Compound  Space group  Method  Remark  Total spin moment per formula unit [μB]
K₂Ti₂O₅  P4/nmm  r2SCAN  -  0.00
Sc₆IrTe₂  P6̄2m  r2SCAN  -  0.82
AgZn₂AlTe₄  I4̄2m  r2SCAN  -  0.00
Ba₂NiF₆  P3̄m1  HSE12s  other calculations of this phase find no net moment  2.00